[DFT-r2SCAN] Rb2MoAs2O9 (P-1): band gap pressure coefficient = 0.7 meV/GPa, calculated bandgap volume deformation potential αV = -0.02 eV, calculated logarithmic volume derivative of the minimum direct bandgap = -0.01 eV, bulk modulus of elasticity = 24.8 GPa
[DFT-r2SCAN] ZrZn2 (P63/mmc): total magnetic moment per atom = 0.38 μB/atom [measured: ZrZn2 (Fd-3m): saturation moment per atom = 0.0567 μB]
[r2SCAN+U] CoCr(BO3)2 (R-3): closest B–O contact distance = 1.37 Å, closest Co–O contact distance = 1.93 Å, closest Cr–O contact distance = 2.00 Å
[r2SCAN with spin–orbit coupling] SnS2 (R-3m), negative charge carriers (e⁻): Seebeck coefficient (1e+18 cm⁻³ doping, 900 K) = -698 μV K⁻¹, Seebeck coefficient (1e+19 cm⁻³ doping, 900 K) = -500 μV K⁻¹, Seebeck coefficient (1e+20 cm⁻³ doping, 900 K) = -304 μV K⁻¹, Seebeck coefficient (1e+21 cm⁻³ doping, 900 K) = -122 μV K⁻¹
[r2SCAN+rVV10 with HSE06 band edges] monolayer WSTe stacked on monolayer GeSe (remark: this method failed a lab check: barrier for holes): valence band offset (GeSe relative to WSTe) = -0.309 eV
[HSE12s] Mn3Se4 (Fd-3m): total magnetic moment per atom = 0.43 μB/atom
[r2SCAN+rVV10] Mo2N(001) (anti-anatase type) with a Tl(0001) overlayer: work of separation W_sep = 1.68 J/m^2, metal–substrate work of adhesion Wa (not exceeding 2σ_metal) = 0.94 J/m^2, Young–Dupré contact angle = 0 degrees, interfacial separation = 2.44 Å
[DFT-r2SCAN] CrAl2 (Cmcm): mean ε2 over 800–2500 nm (interband only, no Drude term) = 22